Q: What does r²SCAN give for HgF$_{2}$ (mercuric fluoride) (I$\bar{4}$m2, tetragonal)?
A: The unit cell volume is 455.7 Å³, the number of formula units Z is 10 and the volume per atom is 15.19 Å³.

Q: What does r²SCAN give for Sr$_{2}$NiGe (R3m, rhombohedral)?
A: The unit cell volume (hexagonal axes) is 380.1 Å³ and the number of atoms in the cell is 12.

Task: estimate the MACE-MPA-0 (machine-learned potential) result for Ni8GeSi7 (Cm).
Answer: unit cell volume 392.9 Å³, number of atoms in the cell 32 and volume per atom 12.28 Å³

Q: What does r²SCAN give for tetragonal zirconia?
A: The volume of the unit cell (Z = 2) is 67.81 Å³ and the volume per atom is 11.30 Å³.

Task: estimate the LDA result for InAl$_{5}$Sb$_{6}$ (C222, orthorhombic).
Answer: unit cell volume (Z = 2) 700.4 Å³

Task: estimate the MACE-MPA-0 (machine-learned potential) result for Pb$_{2}$ZrHfO$_{6}$ (P4/mmm, tetragonal).
Answer: unit cell volume 146.4 Å³ and number of formula units Z 1

Q: What does r2SCAN+rVV10 give for CsHf$_{6}$Te$_{2}$Se$_{2}$ (P4mm, tetragonal)?
A: The conventional cell volume (11 atoms) is 301.4 Å³.

Task: estimate the HISS result for SrSn$_{3}$Te$_{3}$Se (Amm2, orthorhombic).
Answer: unit cell volume (Z = 2) 519.1 Å³

Q: What does optB88-vdW give for Ca$_{2}$HfZrO$_{6}$ (C2/m, monoclinic)?
A: The unit cell volume is 253.9 Å³ and the number of atoms in the cell is 20.

Task: estimate the MACE-MPA-0 (machine-learned potential) result for HfPtZn$_{2}$ (Fm$\bar{3}$m, cubic).
Answer: conventional cell volume (16 atoms) 254.7 Å³ and volume per atom 15.92 Å³

Q: What does r²SCAN give for AgZnCdAlS$_{4}$ (I$\bar{4}$, tetragonal)?
A: The conventional cell volume is 347.5 Å³ and the number of formula units Z is 2.

Q: What does GGA-PBEsol give for Ba2ZrHfO6 (Fm-3m)?
A: The cell volume is 577.7 Å³ and the number of formula units Z is 4.

Q: What does r²SCAN give for CaMgSi (calcium magnesium silicide) (Pnma, orthorhombic)?
A: The conventional cell volume is 272.5 Å³ and the number of atoms in the cell is 12.

Task: estimate the PBE+U result for Ba$_{6}$Gd$_{2}$Al$_{4}$O$_{15}$ (C2, monoclinic).
Answer: unit-cell volume (54 atoms) 881.8 Å³

Q: What does GGA-PBEsol give for Hf4Si2CN (P-3m1)?
A: The unit-cell volume is 118.6 Å³, the number of atoms in the cell is 8 and the volume per atom is 14.83 Å³.

Q: What does PET-OMat-S (machine-learned potential) give for Mo2RuNi (I4/mmm)?
A: The volume of the conventional unit cell (Z = 2) is 111.6 Å³.

Q: What does GGA-PBE give for L12 ScIr$_{3}$?
A: The unit cell volume (Z = 1) is 61.38 Å³ and the volume per atom is 15.35 Å³.

Q: What does LDA give for rock-salt NaF (Fm-3m)?
A: The unit cell volume (8 atoms) is 92.02 Å³.

Task: estimate the r2SCAN+rVV10+SOC result for Ga$_{4}$GeBi$_{2}$Se (I$\bar{4}$2m, tetragonal).
Answer: unit-cell volume (Z = 2) 439.2 Å³

Task: estimate the r²SCAN result for K$_{2}$HfCl$_{2}$I$_{4}$ (C2/m, monoclinic).
Answer: unit cell volume (Z = 2) 678.7 Å³ and volume per atom 37.71 Å³

Task: estimate the r²SCAN result for Ba$_{5}$Pt$_{2}$O$_{9}$ (P321, trigonal).
Answer: unit cell volume 802.6 Å³, number of atoms in the cell 48 and volume per atom 16.72 Å³

Q: What does r2SCAN+D3(BJ) give for TaNb$_{3}$Se$_{8}$ (R3m, rhombohedral)?
A: The unit cell volume (hexagonal axes) is 794.3 Å³ and the number of formula units Z is 3.

Q: What does LDA give for TaWNiAl (F-43m)?
A: The cell volume V is 228.6 Å³ and the number of atoms in the cell is 16.

Task: estimate the rev-vdW-DF2 result for ZnTe (F-43m).
Answer: unit cell volume 231.1 Å³ and number of formula units Z 4